We ran r²SCAN on the Mössbauer signal from 119Sn nuclei in Sr2Ga7Sn [P-4m2, tetragonal] and found that its Sn isomer shift δ (vs. CaSnO3 or SnO2) is 2.19 mm/s, its quadrupole splitting ΔE_Q of Sn is 1.05 mm/s, its V_zz at the Sn nucleus is -12.7 ×10²¹ V/m² and its asymmetry parameter η of the Sn EFG tensor is 0.00.

We ran r²SCAN+rVV10 on the Mössbauer signal from 119Sn nuclei in Ca5Sn2Te2 [Cmce, orthorhombic] and found that its Sn isomer shift δ (vs. CaSnO3 or SnO2) is 1.82 mm/s, its quadrupole splitting ΔE_Q of Sn is -1.88 mm/s, its V_zz at the Sn nucleus is 22.7 ×10²¹ V/m² and its asymmetry parameter η of the Sn EFG tensor is 0.07.